* BaLaCuTe2Se (Cmcm), electrons: r²SCAN with spin–orbit coupling (remark: The undoped crystal's own electrons and holes change the coefficient by 10 μV/K or more up to 10¹⁸ per cm³ at 900 K, and the second set's often at heavier doping and lower temperature too. Those values hang on the gap, and on giving electrons and holes the same relaxation time. r2SCAN usually makes a gap too narrow. HSE06 gives these bands a gap of 1.22 eV) peak τ-scaled power factor σS²/τ at 300 K 3.4 ×10¹⁰ W/(m K² s), peak τ-scaled power factor σS²/τ at 600 K 9.3 ×10¹⁰ W/(m K² s), peak τ-scaled power factor σS²/τ at 900 K 16 ×10¹⁰ W/(m K² s)
* IrO6Ru2 (P321): DFT-r2SCAN spontaneous magnetization 0.10 T, spin polarization of the density of states at the Fermi level -14 %
* CoPTe (Pca21): DFT-r2SCAN nearest-neighbour Co–P distance 2.29 angstrom, nearest-neighbour P–Te distance 2.50 angstrom
* O3SnSr (Imma), under biaxial strain of -2% in the (100) plane: DFT-HSE06 maximum first-shell O–neighbour separation r_max 2.047 angstrom, (100) out-of-plane strain 1.407 %
* C8H8I2 (P21/c): r²SCAN+rVV10 electron effective mass 0.68 m_0
* Ti2Ni2Ga (P4/mbm): DFT-r2SCAN ρλ product along the least favorable axis 29.9 ×10⁻¹⁶ Ω m²
* CsCl-type RhZr: DFT-r2SCAN Zr 4d projected DOS at the Fermi level (states/eV per Zr atom) 0.89, Rh 4d projected DOS at the Fermi level (states/eV per Rh atom) 0.71
* C15H18ClNO2 (P-1): r²SCAN+rVV10 convex hull distance ΔE_hull 168 meV/atom, atomization energy per atom 4.79 eV/atom, ρ 1.42 g/cm³
* AlPd7 (Fm-3m): DFT-PBEsol lowest optical phonon frequency at Γ (imaginary shown as negative) 65.48 cm^-1, λe-ph 0.280, mean free path of electrons at 300 K 6.721 nm
* Cu3In (Pmmn): DFT-r2SCAN hyperbolic bandwidth 0.00 eV, interband ε2 averaged over 800–2500 nm 17
* Ca2NiO6Ti (R-3): r²SCAN+U convex hull distance ΔE_hull 52 meV/atom, ρ 4.47 g/cm³
* In2O6SnZn (R3): ensemble Monte Carlo (on r²SCAN's valleys corrected by HSE06) relative decrease in electron velocity between the peak-velocity field and twice that field 31 %, maximum electron drift velocity 2.82 10⁷ cm/s, applied field needed to bring electrons to 90% of their highest drift velocity 230 kV/cm, longitudinal electron mobility (∥ E, Monte Carlo) 310 cm²/(V s), field E_peak of maximum electron drift velocity 290 kV/cm, average energy per electron in an electric field of 300 kV/cm 1.183 eV
* Ge3La5(0001) (P63/mcm), terminated by 2 La, with La3Ge3 beneath and, on the other side, La3Ge3-terminated, with 2 La beneath: DFT-r2SCAN surface energy averaged over both terminations 0.78 J/m², mean direction-averaged surface stress (tensile positive) 0.5 N/m
* BaO9TeW2 (P21): DFT-HSE06 calculated min. direct gap 4.77 eV, calculated band-gap energy (incl. SOC) 4.55 eV, calculated Eg^dir (with SOC) 4.68 eV
* Al3Mn4W (P4/mmm): DFT-r2SCAN ħω_p (intraband, unscreened) 2.94 eV, smallest principal value of unscreened ħω_p 0.50 eV, lowest volume plasmon energy Ep 21.05 eV, αs (opaque sample) 45 %, daylight transmittance of a 10 nm film 21 %, hyperbolic bandwidth 0.07 eV
* AsB5N3P (Imm2), +2.25% shear, axes [001] and [100]: GFN1-xTB (tight binding) strain energy 3.059 meV/atom, shearing stress (τ) 5.189 GPa